Simulation summary

Ge4 Mo1 Ru1 (P2$_{1}$/m); DFT-r2SCAN; unit cell volume (12 atoms) 186.3 Å³
bct silicon (I4/mmm); Tersoff (force field); unit cell volume 170.3 Å³; number of atoms in the cell 8
PbGeSb2TeSe4 (Cm); PET-OMat-S (machine-learned potential); unit cell volume (Z = 2) 545.6 Å³
Ag1 Au1 In3 (C2); DFT-PBEsol; volume of the conventional unit cell (Z = 4) 442.3 Å³; volume per atom 22.11 Å³
Ga4 In1 O12 Sc3 (C2/m); DFT-PBEsol; unit cell volume (40 atoms) 443.7 Å³
Ca1 Cu2 O2 (I4$_{1}$/amd); DFT-PBEsol; cell volume V (Z = 4) 257.4 Å³
Nb1 W2 (Fd$\bar{3}$m); r2SCAN+rVV10; unit cell volume 415.2 Å³; number of formula units Z 8
Ge1 Li2 Se3 (Imm2); PET-MAD-S 1.6+D3(BJ) (machine-learned potential); unit cell volume 276.3 Å³; number of atoms in the cell 12
Sr5AsP7 (Cm); PET-OMAD-S (machine-learned potential); cell volume 658.6 Å³; number of atoms in the cell 26
Al1 In2 Sb3 (P3m1); MACE-MPA-0 (machine-learned potential); unit-cell volume (Z = 1) 203.6 Å³
Lu2GaAlS5O (Cm); MACE-MPA-0 (machine-learned potential); cell volume V 398.2 Å³; number of atoms in the cell 20
Sb3AsI12Br8Cl24 (P-1); r2SCAN+D4; unit cell volume (Z = 1) 1612 Å³